formula  functional  remark  result
amorphous titanium tantalum niobium oxide (Ta/(Ti+Ta+Nb) = 0.21, Nb/(Ti+Ta+Nb) = 0.19)  r2SCAN+rVV10  a learned potential made the glass  mean Born effective charge (BEC) on niobium atoms 6.40 e; mean Born effective charge (BEC) on oxygen atoms -2.65 e; mean Born effective charge (BEC) on tantalum atoms 6.74 e; mean Born effective charge (BEC) on titanium atoms 5.33 e
amorphous In-doped ZnO (24 cation % In)  r2SCAN+rVV10  a learned potential made the glass  mean Born effective charge (BEC) on indium atoms 3.18 e; mean Born effective charge (BEC) on oxygen atoms -2.11 e; mean Born effective charge (BEC) on zinc atoms 2.11 e
amorphous Ge–P–Te–S (5 at.% Ge, 15 at.% P, 47 at.% Te and 33 at.% S)  r2SCAN+rVV10  a learned potential made the glass; the alloy has partly unmixed  mean Born effective charge (BEC) on germanium atoms 2.91 e; mean Born effective charge (BEC) on phosphorus atoms 1.79 e; mean Born effective charge (BEC) on sulfur atoms -1.51 e; mean Born effective charge (BEC) on tellurium atoms 0.22 e
amorphous Sn54Zn46 oxide  r2SCAN+rVV10  a learned potential made the glass  mean Born effective charge (BEC) on oxygen atoms -2.08 e; mean Born effective charge (BEC) on tin atoms 4.04 e; mean Born effective charge (BEC) on zinc atoms 2.20 e